1. Tl2MgRh3F12 (R-3m, #166): r2SCAN meta-GGA states at the Fermi level 0.25 per eV per atom
2. TcOCl2 (Immm): r2SCAN+rVV10 states at the Fermi level 0.41 per eV per atom
3. Ti3NbMn (C2/m, #12): r2SCAN meta-GGA states at the Fermi level 1.00 per eV per atom
4. Sr3Ir4Ge4 (I-43m, #217): r2SCAN meta-GGA states at the Fermi level 0.62 per eV per atom
5. Y6Rh5Pt (Cmmm, #65): r2SCAN meta-GGA states at the Fermi level 0.48 per eV per atom